{"formula": "MgMo2O4", "sg": "Fd-3m", "xc": "r2SCAN+U with the gap of HSE06, with independent particles", "film extinction coefficient at 248 nm": 0.32, "real part of the film's complex refractive index at 248 nm": 2.31}